Simulation summary

r2SCAN+rVV10 gives monoclinic Sn3Te3Se (P2_1/m) an energy above hull of 54 meV/atom, a cohesive energy of 3.20 eV/atom, a states at Fermi level of 0.38 per eV per atom, an unenhanced Sommerfeld coefficient of 6.30 mJ/(mol K²), a density of 6.28 g/cm³ and a formation energy with spin-orbit coupling of -0.245 eV/atom. r2SCAN gives monoclinic HfCrNa2S4 (P2/m) an energy above hull of 33 meV/atom, a cohesive energy of 4.46 eV/atom, a states at Fermi level of 0.28 per eV per atom, an unenhanced Sommerfeld coefficient of 5.20 mJ/(mol K²), a density of 4.27 g/cm³ and a formation energy with spin-orbit coupling of -1.482 eV/atom. r2SCAN gives tetragonal NiCoSi4 (P4/mmm) an energy above hull of 0.0 meV/atom, a cohesive energy of 5.10 eV/atom, a states at Fermi level of 0.17 per eV per atom, an unenhanced Sommerfeld coefficient of 2.40 mJ/(mol K²) and a density of 5.03 g/cm³. r2SCAN+U predicts that orthorhombic CaCr2O10P2 (Fddd) has an energy above hull of 20 meV/atom, a states at Fermi level of 0.10 per eV per atom, an unenhanced Sommerfeld coefficient of 3.5 mJ/(mol K²) and a density of 3.78 g/cm³. r2SCAN predicts that hexagonal Al2GaLa2Ge (P-6m2) has an energy above hull of 0.0 meV/atom, a cohesive energy of 4.38 eV/atom, a states at Fermi level of 0.41 per eV per atom, an unenhanced Sommerfeld coefficient of 5.82 mJ/(mol K²) and a density of 5.44 g/cm³. r2SCAN+rVV10 gives monoclinic ThPd2Cs2Te4 (C2/m) an energy above hull of 50 meV/atom, a cohesive energy of 4.03 eV/atom, a states at Fermi level of 0.39 per eV per atom, an unenhanced Sommerfeld coefficient of 8.28 mJ/(mol K²), a density of 6.63 g/cm³ and a formation energy with spin-orbit coupling of -1.041 eV/atom. r2SCAN predicts that hexagonal Al3AuCa3Si2 (P-62m) has an energy above hull of 0.0 meV/atom, a cohesive energy of 3.91 eV/atom, a states at Fermi level of 0.13 per eV per atom, an unenhanced Sommerfeld coefficient of 2.70 mJ/(mol K²), a density of 4.13 g/cm³ and a formation energy with spin-orbit coupling of -0.614 eV/atom. r2SCAN gives monoclinic Al3NbSc6 (P2_1/m) an energy above hull of 87 meV/atom, a cohesive energy of 4.39 eV/atom, a states at Fermi level of 0.82 per eV per atom, an unenhanced Sommerfeld coefficient of 19.4 mJ/(mol K²) and a density of 3.56 g/cm³. r2SCAN gives orthorhombic PdFe3P2 (Pmc2_1) an energy above hull of 52 meV/atom, a cohesive energy of 4.47 eV/atom, a states at Fermi level of 0.25 per eV per atom, an unenhanced Sommerfeld coefficient of 3.54 mJ/(mol K²) and a density of 7.84 g/cm³. r2SCAN gives tetragonal Ir4NiW5 (P4/mmm) an energy above hull of 59 meV/atom, a cohesive energy of 7.49 eV/atom, a states at Fermi level of 0.53 per eV per atom, an unenhanced Sommerfeld coefficient of 12.4 mJ/(mol K²), a density of 19.93 g/cm³ and a formation energy with spin-orbit coupling of -0.186 eV/atom. r2SCAN gives hexagonal SnPd6Sb2 (P-62m) an energy above hull of 17 meV/atom, a cohesive energy of 4.12 eV/atom, a states at Fermi level of 0.32 per eV per atom, an unenhanced Sommerfeld coefficient of 6.75 mJ/(mol K²), a density of 10.74 g/cm³ and a formation energy with spin-orbit coupling of -0.449 eV/atom. r2SCAN+rVV10 predicts that SnTaS4 (C2/m) has an energy above hull of 57 meV/atom, a cohesive energy of 4.83 eV/atom, a states at Fermi level of 0.44 per eV per atom, an unenhanced Sommerfeld coefficient of 6.18 mJ/(mol K²), a density of 5.38 g/cm³ and a formation energy with spin-orbit coupling of -0.803 eV/atom.